First-principles data

r2SCAN+rVV10 run on Ba₃As₂S₇ (space group C2/c, no. 15) finished: volume of the conventional unit cell (96 atoms) = 2724 Å³
DFT-r2SCAN run on Co₄CuS₈ (space group F-43m, no. 216) finished: volume of the conventional unit cell (52 atoms) = 822.1 Å³
DFT-r2SCAN run on IrLaP (space group I4₁md, no. 109) finished: volume of the conventional unit cell = 247.8 Å³, number of formula units Z = 4
r2SCAN+rVV10 run on HfS₃ (space group P2₁/m, no. 11) finished: volume of the conventional unit cell = 163.5 Å³, number of formula units Z = 2
SevenNet-0 (machine-learned potential) run on AlGa₂InAs₄ (space group R3m, no. 160) finished: volume of the conventional unit cell (hexagonal axes) = 602.7 Å³, number of formula units Z = 3, volume per atom = 25.11 Å³
r2SCAN+rVV10 run on cubic perovskite SnBaO₃ finished: volume of the conventional unit cell (5 atoms) = 69.92 Å³
MACE-MPA-0 (machine-learned potential) run on Al₅ZnCo₄ (space group P4/mmm, no. 123) finished: volume of the conventional unit cell (Z = 1) = 123.3 Å³
rSCAN run on cubic InP (space group F-43m, no. 216) finished: volume of the conventional unit cell (Z = 4) = 205.2 Å³, volume per atom = 25.65 Å³
DFT-r2SCAN run on TlKTe₃ (space group P1, no. 1) finished: volume of the conventional unit cell = 189.1 Å³, number of atoms in the cell = 5
DFT-r2SCAN run on Pt₃NiLa₂Ge₄ (space group P-4m2, no. 115) finished: volume of the conventional unit cell (Z = 1) = 190.0 Å³
DFT-r2SCAN run on Zn₂Ag₄Ca (space group I4/mmm, no. 139) finished: volume of the conventional unit cell (Z = 2) = 256.7 Å³, volume per atom = 18.33 Å³
MACE-MPA-0 (machine-learned potential) run on otavite (CdCO3) (space group R-3c) finished: volume of the conventional unit cell (hexagonal axes, 30 atoms) = 359.4 Å³
r2SCAN+rVV10 run on In₂Fr₃Br₉ (space group R-3c, no. 167) finished: volume of the conventional unit cell (hexagonal axes) = 2969 Å³, number of formula units Z = 6
r2SCAN+U+rVV10 run on CoSeO₃·H₂O (space group P2₁/c, no. 14) finished: volume of the conventional unit cell = 345.0 Å³, number of atoms in the cell = 32
DFT-r2SCAN run on Ni₁₄La₂Si₃ (space group R-3m, no. 166) finished: volume of the conventional unit cell (hexagonal axes) = 720.5 Å³, number of formula units Z = 3
r2SCAN+rVV10 run on YCI (space group C2/m, no. 12) finished: volume of the conventional unit cell (12 atoms) = 294.6 Å³, volume per atom = 24.55 Å³
DFT-PBEsol run on MgBaBO₃F (space group P-6, no. 174) finished: volume of the conventional unit cell (7 atoms) = 93.19 Å³
Stillinger-Weber (force field) run on Hg₂SeTe (space group P-4m2, no. 115) finished: volume of the conventional unit cell (4 atoms) = 123.4 Å³
rev-vdW-DF2 run on 1T-SnSe2 (space group P-3m1) finished: volume of the conventional unit cell (3 atoms) = 78.79 Å³
MACE-MPA-0 (machine-learned potential) run on CaZnGeH (space group P4/nmm) finished: volume of the conventional unit cell = 134.4 Å³, number of formula units Z = 2
DFT-r2SCAN run on Be₂IrRh (space group Fm-3m, no. 225) finished: volume of the conventional unit cell = 170.9 Å³, number of formula units Z = 4
DFT-r2SCAN run on GaNi₄Ta (space group C2/m, no. 12) finished: volume of the conventional unit cell = 145.1 Å³, number of atoms in the cell = 12, volume per atom = 12.09 Å³
r2SCAN+rVV10 run on MoBiO₃ (space group P-1, no. 2) finished: volume of the conventional unit cell = 263.4 Å³, number of formula units Z = 4, volume per atom = 13.17 Å³
DFT-PBE run on HgCd₅S₃Te₃ (space group Pm, no. 6) finished: volume of the conventional unit cell (12 atoms) = 372.4 Å³
r2SCAN+rVV10 run on Mo4S3Se3Te2 (space group P3m1) finished: volume of the conventional unit cell = 247.0 Å³, number of formula units Z = 1, volume per atom = 20.58 Å³
PET-OMAD-S (machine-learned potential) run on Zn₂Ca₃Sr (space group P4/mmm, no. 123) finished: volume of the conventional unit cell = 182.9 Å³, number of formula units Z = 1
DFT-PBEsol run on RhTi₅ (space group C2/m, no. 12) finished: volume of the conventional unit cell (12 atoms) = 187.5 Å³
DFT-PBEsol run on Cs2Na2ZrSe4 (space group C222) finished: volume of the conventional unit cell = 654.9 Å³, number of atoms in the cell = 18, volume per atom = 36.38 Å³
PET-OMAD-S (machine-learned potential) run on WZr₂Ge₂ (space group P4/mbm, no. 127) finished: volume of the conventional unit cell = 173.1 Å³, number of formula units Z = 2
DFT-r2SCAN run on ZrHf₃O (space group Pm-3m, no. 221) finished: volume of the conventional unit cell (5 atoms) = 91.80 Å³
DFT-HSE06 run on HfSi₂N₄ (space group P-3m1, no. 164) finished: volume of the conventional unit cell = 80.57 Å³, number of atoms in the cell = 7
BEEF-vdW run on Ti₂CSn (space group C2/m, no. 12) finished: volume of the conventional unit cell = 122.4 Å³, number of atoms in the cell = 8